Simulation summary

## Rb₃U₃ZrS₈ (R3̄m, No. 166)
r2SCAN+rVV10 results
unit cell volume (hexagonal axes): 1290 Å³
number of atoms in the cell: 45
volume per atom: 28.66 Å³

## Hf₆AlInP₂ (Amm2, No. 38)
HSE06 results
unit cell volume: 406.0 Å³
number of atoms in the cell: 20

## Mo₂RhCo (P4/mmm, No. 123)
PBEsol results
unit cell volume (Z = 1): 53.57 Å³
volume per atom: 13.39 Å³

## Ti5WCo4 (P4/mmm)
HISS results
unit cell volume (10 atoms): 133.4 Å³

## Ru₂NiSn (P4/mmm, No. 123)
HSE06 results
unit cell volume (4 atoms): 56.38 Å³

## antifluorite Li2Te (Fm-3m)
LC-ωPBE results
unit cell volume (12 atoms): 265.9 Å³
volume per atom: 22.16 Å³

## AgInZrTe3 (P21/m)
r2SCAN+rVV10 results
unit cell volume (12 atoms): 349.3 Å³
volume per atom: 29.11 Å³

## Zr4WSi5 (R-3m)
MACE-MPA-0 (machine-learned potential) results
unit cell volume (hexagonal axes, 30 atoms): 560.4 Å³